Simulation summary

At the HSE06 hybrid DFT level, orthorhombic Ba₂La₂SbAs [Cmcm, orthorhombic] shows a conventional cell volume of 870.4 Å³, a number of formula units Z of 4 and a volume per atom of 36.27 Å³. According to r2SCAN+rVV10, rhombohedral CsPrTe₂ [R3̄m, rhombohedral] has a conventional cell volume (hexagonal axes, 12 atoms) of 502.7 Å³. According to PET-MAD-S 1.6 (machine-learned potential), rhombohedral BeHg₂ZnTe₄ [R3m, rhombohedral] has a conventional cell volume (hexagonal axes) of 730.1 Å³ and a number of formula units Z of 3. According to r2SCAN+rVV10, K2CuP [Cmcm] has a conventional cell volume of 406.9 Å³, a number of formula units Z of 4 and a volume per atom of 25.43 Å³. According to DFT (PBEsol), monoclinic Co₂SnGe [P2₁/c, monoclinic] has a conventional cell volume of 229.4 Å³ and a number of formula units Z of 4. At the HSE12s level, Mo4Ru2NiAl9 [P4mm] shows a conventional cell volume (Z = 1) of 229.3 Å³. According to PET-OMat-S (machine-learned potential), HfTiPdCu [P4mm] has a conventional cell volume of 65.32 Å³ and a number of formula units Z of 1. According to DFT (PBEsol), rhombohedral NiCu₂Al [R3m, rhombohedral] has a conventional cell volume (hexagonal axes, 12 atoms) of 142.7 Å³ and a volume per atom of 11.89 Å³. At the DFT (PBEsol) level, Nb₂AlC MAX phase [P6₃/mmc, hexagonal] shows a conventional cell volume (Z = 2) of 114.4 Å³. At the r2SCAN meta-GGA level, trigonal Nb₄W₂Mo₃ [P3̄m1, trigonal] shows a conventional cell volume of 150.0 Å³ and a number of atoms in the cell of 9. According to DFT-LDA, rock-salt TaC [Fm-3m] has a conventional cell volume (8 atoms) of 85.82 Å³. According to rev-vdW-DF2, monoclinic PtSe₂ [C2/m, monoclinic] has a conventional cell volume (12 atoms) of 259.4 Å³ and a volume per atom of 21.62 Å³. According to SevenNet-0 (machine-learned potential), orthorhombic Sn₂SiGeO₈ [Immm, orthorhombic] has a conventional cell volume of 256.5 Å³, a number of formula units Z of 2 and a volume per atom of 10.69 Å³. According to r2SCAN+U, monoclinic BiMnO(PO₄) [P2₁/c, monoclinic] has a conventional cell volume (Z = 4) of 431.4 Å³. At the DFT (PBE) level, trigonal MoTi₂N₃ [P3̄m1, trigonal] shows a conventional cell volume of 58.55 Å³, a number of formula units Z of 1 and a volume per atom of 9.759 Å³. At the DFT (PBEsol) level, tetragonal ZrRe₂Pd₉ [P4/mmm, tetragonal] shows a conventional cell volume (12 atoms) of 178.9 Å³ and a volume per atom of 14.91 Å³. According to r2SCAN+SOC, Ca2Cu3 [P-3m1] has a conventional cell volume of 118.3 Å³, a number of formula units Z of 1 and a volume per atom of 23.65 Å³. At the r2SCAN meta-GGA level, hexagonal CsPbCO₃F [P6̄m2, hexagonal] shows a conventional cell volume of 126.5 Å³, a number of formula units Z of 1 and a volume per atom of 18.08 Å³. At the DFT (PBEsol) level, Ag5Si [P-62m] shows a conventional cell volume of 97.49 Å³, a number of atoms in the cell of 6 and a volume per atom of 16.25 Å³. According to HSE06 hybrid DFT, orthorhombic TaPSe [Immm, orthorhombic] has a conventional cell volume of 206.3 Å³ and a number of atoms in the cell of 12. According to r2SCAN+rVV10, Zn2(CO3)S [P2] has a conventional cell volume of 847.0 Å³, a number of formula units Z of 10 and a volume per atom of 12.10 Å³. According to AM05, tetragonal VCuAu₂ [I4̄m2, tetragonal] (remark: not the ground state) has a conventional cell volume of 118.8 Å³ and a number of formula units Z of 2. According to DFT (PBEsol), tetragonal GdOCl [P4/nmm, tetragonal] has a conventional cell volume of 101.2 Å³, a number of atoms in the cell of 6 and a volume per atom of 16.86 Å³. According to DFT (PBE), 2H-GaP has a conventional cell volume (4 atoms) of 83.45 Å³ and a volume per atom of 20.86 Å³. At the HSE06+D3 level, Si4CH3Br [P3] shows a conventional cell volume (9 atoms) of 142.1 Å³. At the r2SCAN meta-GGA level, Pt3GeBi5 [P31m] shows a conventional cell volume (9 atoms) of 228.9 Å³. At the r2SCANh level, YInTe2 [R-3m] shows a conventional cell volume (hexagonal axes) of 410.2 Å³ and a number of atoms in the cell of 12. At the DFT (PBEsol) level, tetragonal CaAgTe₂ [P4/mmm, tetragonal] shows a conventional cell volume of 110.3 Å³ and a number of atoms in the cell of 4. At the GFN1-xTB (tight binding) level, CuAu-ordered InGaP₂ shows a conventional cell volume of 96.26 Å³ and a number of atoms in the cell of 4. According to DFT-LDA, Nb2WMoC4 [P3m1] has a conventional cell volume (8 atoms) of 84.95 Å³. According to r2SCAN meta-GGA, orthorhombic HfZr₂Ta₂O₁₁ [Pnna, orthorhombic] has a conventional cell volume (Z = 4) of 787.2 Å³. At the DFT-LDA level, rhombohedral LiAu₂PbSn₂ [R3m, rhombohedral] shows a conventional cell volume (hexagonal axes) of 418.0 Å³, a number of atoms in the cell of 18 and a volume per atom of 23.22 Å³.